DFT (r2SCAN) gives monoclinic SiI2Cl (#12) a volume per atom of 41.5 A^3/atom.

r2SCAN with HSE06 band edges gives a Sb_Sn center in monoclinic ordered ZnSnAs0.5P1.5 (#5) (in the growth that favours it most) a formation energy (EF = Eg/2) of 1.02 eV.